Computed values

PBEsol+DMFT predicts that TiTa₄Mo (F4̄3m, no. 216) has a γel of 24.024 mJ/(mol K²).
PBEsol predicts that KNaSe (F-43m) has an orientation-averaged linear thermal expansion coefficient αL(300 K) of 30.38 ppm/K, a thermodynamic Grüneisen parameter γth at 300 K of 1.475, a Cp at 300 K of 75.66 J/(mol K) and an entropy at 298.15 K of 126.24 J/(mol K).
r2SCAN+rVV10 predicts that a-Ge₅₀As₁₄Te₂₆Se₁₀ (remark: a learned potential made the glass) has a vibrational entropy (300 K) of 4.96 k_B per atom and a zero-point vibrational energy (ZPVE) of 25.2 meV atom⁻¹.
r2SCAN predicts that Y2Ag3Zn (Fmmm) has an energy above the convex hull of 49 meV atom⁻¹, a cohesive energy (E_coh) of 3.35 eV per atom, a DOS at the Fermi level of 0.71 per eV per atom, a γ_band of 10.02 mJ/(mol K²) and a crystal density of 7.32 g/cc.
PBEsol+DMFT predicts that YCoSi (P4/nmm) has a γel of 8.070 mJ/(mol K²).
PBEsol+DMFT gives ScNbP₂ (R3m, no. 160) a γel of 0.424 mJ/(mol K²).
r2SCAN predicts that LaPt4Bi (F-43m) has an energy above the convex hull of 94 meV atom⁻¹, a cohesive energy (E_coh) of 5.52 eV per atom, a DOS at the Fermi level of 0.39 per eV per atom, a γ_band of 5.58 mJ/(mol K²), a crystal density of 15.96 g/cc and a DFT+SOC formation energy of -0.643 eV per atom.
r2SCAN, harmonic predicts that AlB₃C₃ (P6₃22, no. 182) has an edge wavenumber ratio ν_high/ν_low for the first gap in the r2SCAN lattice vibration spectrum (1 in the absence of a gap) of 1.01, a zero-point energy (r2SCAN) of 129.3 meV atom⁻¹ and a S_vib(298 K, r2SCAN) of 60.9 J/(mol K).
PBEsol+DMFT predicts that CrB-type NiB has a γel of 1.438 mJ/(mol K²).
r2SCAN+rVV10 gives Tl₂Hg₃S₄ (C2/c, no. 15) a phonon entropy at 50 K of 109.8 J/(mol K), a phonon entropy at 100 K of 207.9 J/(mol K), a phonon entropy at 200 K of 336.6 J/(mol K), a phonon entropy at 298 K of 420.3 J/(mol K), a phonon entropy at 600 K of 572.4 J/(mol K) and a phonon entropy at 1000 K of 686.7 J/(mol K).
r2SCAN gives Ni₃Sn₂ with 6/12 of the Ni sublattice occupied by Cu and 4/8 of the Sn sublattice by Zn (remark: it fails the test of stability) an excess volume relative to the pure elements of -4.60 %, a formation enthalpy of -0.115 eV/atom and an E(compound) − E(competing phases) of 0.067 eV/atom.
r2SCAN gives PtGeS (Pca21) a heat capacity Cv at 50 K of 13.2 J/(mol K), a heat capacity Cv at 100 K of 36.3 J/(mol K), a heat capacity Cv at 200 K of 59.7 J/(mol K), a heat capacity Cv at 298 K of 67.2 J/(mol K), a heat capacity Cv at 600 K of 72.9 J/(mol K) and a heat capacity Cv at 1000 K of 74.1 J/(mol K).
PBEsol+DMFT predicts that Nb₃Cu (Pm3̄n, no. 223) has a γel of 16.584 mJ/(mol K²).
r2SCAN, harmonic gives NaCl-type ThC an edge wavenumber ratio ν_high/ν_low for the first gap in the r2SCAN lattice vibration spectrum (1 in the absence of a gap) of 1, a zero-point energy (r2SCAN) of 37.5 meV atom⁻¹ and a S_vib(298 K, r2SCAN) of 62.8 J/(mol K). When it is measured, the standard entropy is 58 J/(mol K) (cubic, 298 K).
PBEsol+DMFT predicts that TiNb₃Co₈Al₄ (Pm3̄m, no. 221) has a γel of 100.43 mJ/(mol K²).
r2SCAN predicts that Ir₃Zn (Imm2, no. 44) has an energy above the convex hull of 0.0 meV atom⁻¹, a cohesive energy (E_coh) of 5.83 eV per atom, a DOS at the Fermi level of 0.44 per eV per atom, a γ_band of 4.16 mJ/(mol K²), a crystal density of 18.99 g/cc and a DFT+SOC formation energy of -0.117 eV per atom.